First-principles data

| crystal | symmetry | case | method | result | expt. |
|---|---|---|---|---|---|
| C54 titanium disilicide (TiSi2) | Fddd | - | r2SCAN, harmonic | upper bound over lower bound of the lowest forbidden phonon frequency range (DFT-r2SCAN, 1 if there is none) 1; E_ZPE (r2SCAN) 52.3 meV/atom; r2SCAN vibrational entropy at 298 K 61.2 J/(mol K) | standard entropy = 61.1 J/(mol K) (298.15 K) |
| Rb6Ba2Pd | P-3m1 | - | r2SCAN+rVV10, harmonic | upper bound over lower bound of the lowest forbidden phonon frequency range (DFT-r2SCAN, 1 if there is none) 1; E_ZPE (r2SCAN) 8.4 meV/atom; r2SCAN vibrational entropy at 298 K 595.8 J/(mol K) | - |
| cristobalite-type BPO4 | I-4 | element: B | r2SCAN, harmonic | upper bound over lower bound of the lowest forbidden phonon frequency range (DFT-r2SCAN, 1 if there is none) 1.01; E_ZPE (r2SCAN) 120.9 meV/atom; r2SCAN vibrational entropy at 298 K 60.6 J/(mol K); average vibrational frequency of B (r2SCAN) 842 cm^-1; average force constant of the B atoms from the r2SCAN meta-GGA 498 N/m; RMS displacement of B along one axis at 0 K (r2SCAN) 0.0501 Å | - |
| Sc3TiAs4 | R-3m | - | r2SCAN, harmonic | upper bound over lower bound of the lowest forbidden phonon frequency range (DFT-r2SCAN, 1 if there is none) 1; E_ZPE (r2SCAN) 35.1 meV/atom; r2SCAN vibrational entropy at 298 K 236.0 J/(mol K) | - |
| Ag2HgSnSeS3 | Cm | - | r2SCAN+rVV10, harmonic | upper bound over lower bound of the lowest forbidden phonon frequency range (DFT-r2SCAN, 1 if there is none) 1.17; E_ZPE (r2SCAN) 28.0 meV/atom; r2SCAN vibrational entropy at 298 K 342.4 J/(mol K) | - |
| Tb6Mg23 | Fm-3m | - | r2SCAN, harmonic | upper bound over lower bound of the lowest forbidden phonon frequency range (DFT-r2SCAN, 1 if there is none) 1.22; E_ZPE (r2SCAN) 31.5 meV/atom; r2SCAN vibrational entropy at 298 K 980 J/(mol K) | - |
| SrIn2Se2 | R-3m | - | r2SCAN+rVV10, harmonic | upper bound over lower bound of the lowest forbidden phonon frequency range (DFT-r2SCAN, 1 if there is none) 1; E_ZPE (r2SCAN) 17.7 meV/atom; r2SCAN vibrational entropy at 298 K 233.0 J/(mol K) | - |
| Zr2Be2Tl | Cmmm | - | r2SCAN, harmonic | upper bound over lower bound of the lowest forbidden phonon frequency range (DFT-r2SCAN, 1 if there is none) 1.98; E_ZPE (r2SCAN) 51.2 meV/atom; r2SCAN vibrational entropy at 298 K 133.5 J/(mol K) | - |
| SmNiGa | P-62m | element: Ni | r2SCAN, harmonic | upper bound over lower bound of the lowest forbidden phonon frequency range (DFT-r2SCAN, 1 if there is none) 1.21; E_ZPE (r2SCAN) 23.2 meV/atom; r2SCAN vibrational entropy at 298 K 118.5 J/(mol K); average vibrational frequency of Ni (r2SCAN) 136 cm^-1; average force constant of the Ni atoms from the r2SCAN meta-GGA 68 N/m; RMS displacement of Ni along one axis at 0 K (r2SCAN) 0.0482 Å | - |
| ZrNb5C4 | C2/m | - | r2SCAN, harmonic | upper bound over lower bound of the lowest forbidden phonon frequency range (DFT-r2SCAN, 1 if there is none) 1.45; E_ZPE (r2SCAN) 65.7 meV/atom; r2SCAN vibrational entropy at 298 K 194 J/(mol K) | - |
| CoNi4Be8 | I4/mmm | - | r2SCAN, harmonic | upper bound over lower bound of the lowest forbidden phonon frequency range (DFT-r2SCAN, 1 if there is none) 1.32; E_ZPE (r2SCAN) 71.5 meV/atom; r2SCAN vibrational entropy at 298 K 207 J/(mol K); r2SCAN harmonic volumetric specific heat at 298 K 3.62 MJ/(m³·K) | - |
| Mg4Al3Cr4SbS16 | P2/m | element: Sb | r2SCAN, harmonic | upper bound over lower bound of the lowest forbidden phonon frequency range (DFT-r2SCAN, 1 if there is none) 1; E_ZPE (r2SCAN) 46.7 meV/atom; r2SCAN vibrational entropy at 298 K 672 J/(mol K); average vibrational frequency of Sb (r2SCAN) 123 cm^-1; average force constant of the Sb atoms from the r2SCAN meta-GGA 143 N/m; RMS displacement of Sb along one axis at 0 K (r2SCAN) 0.0382 Å | - |
| Fe3Ni3Pt2 | Pmmm | - | r2SCAN, harmonic | upper bound over lower bound of the lowest forbidden phonon frequency range (DFT-r2SCAN, 1 if there is none) 1; E_ZPE (r2SCAN) 33.3 meV/atom; r2SCAN vibrational entropy at 298 K 248.0 J/(mol K) | - |
| MgB9N | R-3m | element: Mg | r2SCAN, harmonic | upper bound over lower bound of the lowest forbidden phonon frequency range (DFT-r2SCAN, 1 if there is none) 1.09; E_ZPE (r2SCAN) 128.7 meV/atom; r2SCAN vibrational entropy at 298 K 80 J/(mol K); average vibrational frequency of Mg (r2SCAN) 208 cm^-1; average force constant of the Mg atoms from the r2SCAN meta-GGA 76 N/m; RMS displacement of Mg along one axis at 0 K (r2SCAN) 0.0624 Å | - |
| CaZn | Pm-3m | - | r2SCAN, harmonic | upper bound over lower bound of the lowest forbidden phonon frequency range (DFT-r2SCAN, 1 if there is none) 1; E_ZPE (r2SCAN) 22.7 meV/atom; r2SCAN vibrational entropy at 298 K 81.8 J/(mol K) | CaZn (δ, Cmcm): standard entropy = 66.6 J/(mol K) (298 K) |
| silver sesquioxide (Ag2O3) | Fdd2 | - | r2SCAN, harmonic | upper bound over lower bound of the lowest forbidden phonon frequency range (DFT-r2SCAN, 1 if there is none) 1.03; E_ZPE (r2SCAN) 63.0 meV/atom; r2SCAN vibrational entropy at 298 K 104.5 J/(mol K) | - |